According to PBEsol+DMFT, ZnRuPd6 (P4/mmm, #123) has an electronic specific-heat coefficient γ of 43.776 mJ/(mol K²).
At the PBEsol+DMFT level, the (11-20) face of CoCuSn2 (P-6m2, #187) (6.0 Å thick film) shows an electronic specific-heat coefficient γ of 10.704 mJ/(mol K²).
According to PBEsol+DMFT, Ti4NbCo5 (P4/mmm, #123) (under 4.5 GPa) has an electronic specific-heat coefficient γ of 48.78 mJ/(mol K²).
According to PBEsol+DMFT, RuCu4 (R-3m, #166) has an electronic specific-heat coefficient γ of 10.390 mJ/(mol K²).